Computed values

Cu2 Ge1 Pd6 (C2/m) by r2SCAN → minimum distance between any two atoms 2.496 Å